- Ag₂MgCl₆ [P2₁/c]: r2SCAN+rVV10 distance to the convex hull 26 meV/atom, cohesive energy 2.88 eV atom⁻¹, ρ 3.63 g/cm3
- Y2Pt3InSi4 [P-4m2]: r2SCAN unscreened intraband plasma energy 4.63 eV, smallest eigenvalue of the unscreened plasma frequency tensor 2.64 eV, lowest bulk plasmon energy 17.00 eV, percentage of solar radiation absorbed by an opaque slab 47 %, daylight transmission at 10 nm thickness 29 %, width of the photon-energy range with hyperbolic dispersion 0.00 eV
- CoPd₆Cu [C2/m]: r2SCAN μ_0M_s 0.38 T, electron spin polarisation at εF -60 %
- Sc₂S₃ [C2/c], T = 600 K: r2SCAN phonon frequency below which 50% of the heat is carried for a grain size of 100 nm 76 cm^-1, phonon frequency below which 90% of the heat is carried for a grain size of 100 nm 209 cm^-1
- Ge₄C [R3m], +1% (0001) biaxial strain: r2SCAN out-of-plane strain ε⊥ for the (0001) orientation -0.338 %
- SrSn₂S₄ [Pnma]: r2SCAN+rVV10 EFG Vzz (Sr) 2.45 ×10²¹ V/m², asymmetry parameter η of the Sr EFG tensor 0.17, Sr NQCC (absolute value) 18.1 MHz, highest ν_NQR(Sr) 3.00 MHz
- C₇H₃NO₄Zn [Pna2₁]: r2SCAN+rVV10 conduction-band effective mass along a 4.2 m₀, me* along c 5.2 m₀, b-axis electron effective mass 16 m₀
- AlSn₃Sb₃ [Pnma]: r2SCAN+rVV10 formation enthalpy 0.08 eV atom⁻¹
- NH₄Fe(HPO₃)₂ [P6₃mc]: r2SCAN+U+rVV10 avg. Bader vol. (N) 15.2 Å³, avg. Bader vol. (H) 4.7 Å³, avg. Bader vol. (Fe) 7.4 Å³, avg. Bader vol. (P) 3.7 Å³, avg. Bader vol. (O) 15.6 Å³
- NdPuN2I [P21/m]: r2SCAN net magnetic moment excluding 4f moments 0.00 μB per formula unit
- NaSrBr₂Cl [Cmcm]: r2SCAN+rVV10 shifted to the HSE06 gap optical absorption edge at 1 μm⁻¹ (direct transitions only) 5.83 eV, calculated excess of the optical onset over the energy gap 0.15 eV, optical absorption edge at 10 μm⁻¹ (direct transitions only) 6.45 eV, linear absorption coefficient (direct transitions, 589 nm) 0.00 per μm, maximum theoretical PV efficiency for a 0.5-micrometer-thick absorber (direct absorption only) 0.0 %
- CaRhZn₃ [P4/nmm]: r2SCAN elastic shear modulus 17 GPa, Young's modulus 48 GPa